| Formula | Space group | System | observed | Method | Remark | Result |
|---|---|---|---|---|---|---|
| NiAl2GeO6 | R3 | - | - | r²SCAN+U | - | vibrational entropy at 50 K 2 J/(mol K); vibrational entropy at 100 K 17 J/(mol K); vibrational entropy at 200 K 70 J/(mol K); vibrational entropy at 298 K 127 J/(mol K); vibrational entropy at 600 K 268 J/(mol K); vibrational entropy at 1000 K 387 J/(mol K) |
| Nb2InC MAX phase | P6_3/mmc | - | Sommerfeld coefficient 12.6 mJ/(mol K²) (polycrystal, low-temperature heat capacity) | PBEsol+DMFT | - | electronic specific heat coefficient Cel/T 4.272 mJ/(mol K²) |
| rhombohedral Cr2S3 | - | - | - | r2SCAN | - | vibrational entropy at 50 K 5.0 J/(mol K); vibrational entropy at 100 K 25.0 J/(mol K); vibrational entropy at 200 K 75.5 J/(mol K); vibrational entropy at 298 K 116.5 J/(mol K); vibrational entropy at 600 K 197.5 J/(mol K); vibrational entropy at 1000 K 259.5 J/(mol K) |
| Nb3V | Cmcm | - | Nb0.75V0.25 (alloy, Im-3m): Sommerfeld coefficient 7.65 mJ/(mol K²) | r2SCAN | - | E_hull 58 meV atom⁻¹; cohesive energy Ec 5.96 eV per atom; density of states at the Fermi energy 1.09 per eV per atom; γ_band 10.28 mJ/(mol K²); ρ_calc 7.98 g/cm^3 |
| ScPd3Ga2 | P6_3/mmc | - | - | r2SCAN | - | E_hull 0.0 meV atom⁻¹; cohesive energy Ec 4.49 eV per atom; density of states at the Fermi energy 0.39 per eV per atom; γ_band 5.58 mJ/(mol K²); ρ_calc 8.76 g/cm^3 |
| Mg4Au5Ge | P4/mmm | - | - | r2SCAN | - | E_hull 70 meV atom⁻¹; cohesive energy Ec 3.22 eV per atom; density of states at the Fermi energy 0.26 per eV per atom; γ_band 6.1 mJ/(mol K²); ρ_calc 10.88 g/cm^3; SOC-corrected formation energy -0.444 eV per atom |
| ordered In0.5Ga0.5Sb2 | Cm | - | - | a learned potential, harmonic, at constant volume, without any electrons' part, on a structure that the potential relaxed and DFT didn't | - | harmonic heat capacity at 298 K by a learned potential 72.3 J/(mol K) |
| La2PdPtP2 | P-6m2 | - | - | r2SCAN | - | E_hull 2 meV atom⁻¹; cohesive energy Ec 5.56 eV per atom; density of states at the Fermi energy 0.23 per eV per atom; γ_band 3.24 mJ/(mol K²); ρ_calc 8.38 g/cm^3; SOC-corrected formation energy -1.487 eV per atom |
| V7Ni | I4/mmm | - | - | r2SCAN | - | E_hull 22 meV atom⁻¹; cohesive energy Ec 4.73 eV per atom; density of states at the Fermi energy 0.85 per eV per atom; γ_band 16.08 mJ/(mol K²); ρ_calc 6.72 g/cm^3 |
| delafossite YCuO2 | R-3m | - | - | r2SCAN | - | vibrational entropy at 50 K 10.4 J/(mol K); vibrational entropy at 100 K 30.8 J/(mol K); vibrational entropy at 200 K 68.0 J/(mol K); vibrational entropy at 298 K 97.6 J/(mol K); vibrational entropy at 600 K 159.6 J/(mol K); vibrational entropy at 1000 K 208.8 J/(mol K) |
| amorphous Si0.77Sr0.14Mg0.09O1.77 | - | - | - | r²SCAN+rVV10 | a learned potential made the glass | vibrational entropy at 300 K 1.91 k_B per atom; zero-point energy (ZPE) 96.6 meV atom⁻¹ |
| La6CoRuIn2 | Fm-3m | - | - | r2SCAN | - | E_hull 59 meV atom⁻¹; cohesive energy Ec 4.30 eV per atom; density of states at the Fermi energy 0.91 per eV per atom; γ_band 21.6 mJ/(mol K²); ρ_calc 6.53 g/cm^3 |
| Ca2MoO4 | I4/mmm | - | - | PBEsol+DMFT | - | electronic specific heat coefficient Cel/T 10.661 mJ/(mol K²) |
| MgO2 | I4/mcm | - | - | r²SCAN, harmonic, at constant volume | - | lattice specific heat at 298 K in the harmonic approximation (r2SCAN) 53.7 J/(mol K) |
| fluorite-type PtSn2 | Fm-3m | - | - | r2SCAN | - | E_hull 0.0 meV atom⁻¹; cohesive energy Ec 4.51 eV per atom; density of states at the Fermi energy 0.30 per eV per atom; γ_band 2.13 mJ/(mol K²); ρ_calc 10.56 g/cm^3; SOC-corrected formation energy -0.416 eV per atom |
| molysite (FeCl3) | R-3 | - | heat capacity 96.65 J/(mol K) (298 K) | r²SCAN+U+rVV10 | - | heat capacity at 50 K and constant volume 25.6 J/(mol K); heat capacity at 100 K and constant volume 57.6 J/(mol K); heat capacity at 200 K and constant volume 84.4 J/(mol K); heat capacity at 298 K and constant volume 92.0 J/(mol K); heat capacity at 600 K and constant volume 97.6 J/(mol K); heat capacity at 1000 K and constant volume 99.2 J/(mol K) |
| Cs3Pu2Cl7 | I4/mmm | - | - | r²SCAN+rVV10 | - | E_hull 45 meV atom⁻¹; cohesive energy Ec 3.87 eV per atom; density of states at the Fermi energy 0.13 per eV per atom; γ_band 3.6 mJ/(mol K²); ρ_calc 4.37 g/cm^3; SOC-corrected formation energy -2.232 eV per atom |
| PtAu7Zn4 | P-1 | - | - | r2SCAN | - | E_hull 59 meV atom⁻¹; cohesive energy Ec 3.15 eV per atom; density of states at the Fermi energy 0.30 per eV per atom; γ_band 8.4 mJ/(mol K²); ρ_calc 14.84 g/cm^3; SOC-corrected formation energy -0.185 eV per atom |
| CaCuSn | Pnma | - | - | r2SCAN | - | E_hull 7 meV atom⁻¹; cohesive energy Ec 3.57 eV per atom; density of states at the Fermi energy 0.44 per eV per atom; γ_band 3.15 mJ/(mol K²); ρ_calc 5.59 g/cm^3; SOC-corrected formation energy -0.495 eV per atom |
| MgTaRuRh | F-43m | - | - | r2SCAN | - | E_hull 0.0 meV atom⁻¹; cohesive energy Ec 5.93 eV per atom; density of states at the Fermi energy 0.08 per eV per atom; γ_band 0.72 mJ/(mol K²); ρ_calc 11.28 g/cm^3; SOC-corrected formation energy -0.580 eV per atom |
| amorphous SiOxNy (O:N = 65:35) | - | - | - | r²SCAN+rVV10 | a learned potential made the glass | vibrational entropy at 300 K 1.44 k_B per atom; zero-point energy (ZPE) 108 meV atom⁻¹ |
| amorphous As17Ge33Te50 | - | - | - | r²SCAN+rVV10 | a learned potential made the glass | vibrational entropy at 300 K 5.38 k_B per atom; zero-point energy (ZPE) 22.3 meV atom⁻¹ |
| Ba2Pd6ZnGe | C2/m | - | - | r2SCAN | - | E_hull 58 meV atom⁻¹; cohesive energy Ec 4.00 eV per atom; density of states at the Fermi energy 0.29 per eV per atom; γ_band 6.8 mJ/(mol K²); ρ_calc 8.04 g/cm^3 |
| NiAuZn3 | P2_1/m | - | - | r2SCAN | - | E_hull 60 meV atom⁻¹; cohesive energy Ec 2.66 eV per atom; density of states at the Fermi energy 0.28 per eV per atom; γ_band 3.35 mJ/(mol K²); ρ_calc 10.91 g/cm^3; SOC-corrected formation energy -0.173 eV per atom |
| Y3Co2Zn | P4/mmm | (110) surface, 7.1 Å film | - | PBEsol+DMFT | - | electronic specific heat coefficient Cel/T 11.694 mJ/(mol K²) |
| Sc4Pt5Ag | P4/mmm | - | - | r2SCAN | - | E_hull 33 meV atom⁻¹; cohesive energy Ec 5.86 eV per atom; density of states at the Fermi energy 0.35 per eV per atom; γ_band 8.2 mJ/(mol K²); ρ_calc 12.14 g/cm^3; SOC-corrected formation energy -1.094 eV per atom |
| Zr7P4 | C2/m | - | - | r2SCAN | - | E_hull 0.0 meV atom⁻¹; cohesive energy Ec 6.14 eV per atom; density of states at the Fermi energy 0.53 per eV per atom; γ_band 13.8 mJ/(mol K²); ρ_calc 6.16 g/cm^3 |
| amorphous Ge32Sb29Se10Te29 | - | - | - | r²SCAN+rVV10 | a learned potential made the glass | vibrational entropy at 300 K 5.42 k_B per atom; zero-point energy (ZPE) 21.5 meV atom⁻¹ |
| YTiO | P4/nmm | - | - | PBEsol+DMFT | - | electronic specific heat coefficient Cel/T 9.507 mJ/(mol K²) |
| CrB4 | Immm | - | - | PBEsol+DMFT | - | electronic specific heat coefficient Cel/T 1.295 mJ/(mol K²) |
| Y4MgPdZn2 | R-3m | - | - | r2SCAN | - | E_hull 16 meV atom⁻¹; cohesive energy Ec 3.60 eV per atom; density of states at the Fermi energy 0.63 per eV per atom; γ_band 11.84 mJ/(mol K²); ρ_calc 5.49 g/cm^3 |
| cubic Laves phase TaCr2 | - | - | standard entropy 88.1 J/(mol K) (cubic, 298 K); TaCr2 (phase not stated): heat capacity 17.34 cal/(mol K) (298 K) | PBEsol | - | softest optical mode frequency at q = 0 (negative if unstable) 153.7 cm-1; coefficient of linear expansion at 300 K averaged over the three principal axes 5.479 ppm/°C; macroscopic Grüneisen parameter at 300 K 1.490; heat capacity at constant pressure (300 K) 70.92 J/(mol K); entropy at 298.15 K 86.25 J/(mol K) |